First-principles data

compound	space group	functional	result
Ga2Te5	C2/m	DFT (LDA)	unit cell volume 409.9 Å³; number of atoms in the cell 14
Ag2Se	P63/mmc	DFT-PBE	unit cell volume (18 atoms) 1492 Å³
Cd1 Se1	No. 59	DFT-r2SCAN	unit cell volume (Z = 6) 376.6 Å³; volume per atom 31.39 Å³
KBeInSiS4	C2	DFT-r2SCAN	volume of the unit cell 394.2 Å³; number of atoms in the cell 16; volume per atom 24.64 Å³
luzonite-type In₀.₂₅Ga₀.₇₅As	-	SG4	unit cell volume 191.0 Å³; number of atoms in the cell 8; volume per atom 23.88 Å³
Au1 In1 Se2	No. 156	PW91	cell volume V 118.5 Å³; number of formula units Z 1; volume per atom 29.63 Å³
Ba2ZnSi3	Fmmm	DFT-r2SCAN	unit cell volume 1240 Å³; number of formula units Z 8
Ni2 P2 Sr1 Ti1	No. 160	DFT-PBEsol	cell volume (hexagonal axes) 301.5 Å³; number of atoms in the cell 18
Au1 Rh1 Ta2	No. 123	BEEF-vdW	cell volume V (4 atoms) 67.08 Å³; volume per atom 16.77 Å³
Pd4 Ti1	No. 87	DFT-PBEsol	unit-cell volume 145.9 Å³; number of atoms in the cell 10
Al2 Ga1 P3	No. 8	DFT-PBE	cell volume V (24 atoms) 501.3 Å³
Ba1 Sn2 Te3	No. 164	DFT-PBEsol	volume of the unit cell 208.3 Å³; number of atoms in the cell 6
Li3 Te3 Y1	No. 148	r2SCAN+rVV10	cell volume (hexagonal axes, 42 atoms) 1150 Å³
V2NPO	P2/m	PET-OMAD-S (machine-learned potential)	cell volume V (5 atoms) 71.37 Å³
Mo1 Nb17 O36 Ti6	No. 1	r2SCAN+U	cell volume 784.8 Å³; number of atoms in the cell 60
Ca3 Ga2 Ni1	No. 62	DFT-r2SCAN	cell volume (24 atoms) 603.6 Å³
RbSr2Th2Ti4VO16	P21/c	DFT-r2SCAN	conventional cell volume 677.6 Å³; number of atoms in the cell 52
B26 P3	No. 2	DFT-r2SCAN	unit cell volume 482.6 Å³; number of atoms in the cell 58
Ag2 Ca1 S2	No. 164	PET-MAD-S 1.6 (machine-learned potential)	unit cell volume 104.3 Å³; number of atoms in the cell 5
Au2 Li1 Na1 Pb2 Te4	No. 3	optB86b-vdW	unit cell volume (10 atoms) 300.2 Å³
Cl8 K1 Pu2 Tl1	No. 10	r2SCAN+rVV10	unit-cell volume (Z = 1) 334.9 Å³
Sr6SnSi2	Immm	DFT-r2SCAN	unit-cell volume 1291 Å³; number of atoms in the cell 36
Cs3 K2 O11 Os2	No. 1	DFT-r2SCAN	volume of the conventional unit cell 369.0 Å³; number of formula units Z 1
Mn2Fe2AlB4	Immm	DFT-r2SCAN	volume of the unit cell (Z = 2) 160.2 Å³; volume per atom 8.900 Å³
N3 V1 Zr2	No. 71	DFT-HSE06	unit-cell volume 135.0 Å³; number of formula units Z 2
Al4 Hf5	No. 193	r2SCAN+D3(BJ)-ATM	volume of the conventional unit cell (Z = 2) 340.4 Å³
Cd1 Te1	No. 62	HSE06+D3(BJ)	unit cell volume (8 atoms) 250.8 Å³
Si1 V1	No. 198	HISS	unit cell volume (8 atoms) 101.3 Å³
cubic perovskite BiFeO₃	-	DFT-PBEsol	unit cell volume (Z = 1) 54.96 Å³
ScHf2N	P2/m	DFT-r2SCAN	cell volume V (80 atoms) 1354 Å³; volume per atom 16.93 Å³
Cd1 Hg4 Se2 Te4 Zn1	No. 5	DFT-HSE06	conventional cell volume (24 atoms) 759.4 Å³; volume per atom 31.64 Å³
Ba2 Ce1 Mo1 O6	No. 225	DFT-r2SCAN	volume of the conventional unit cell 616.8 Å³; number of formula units Z 4; volume per atom 15.42 Å³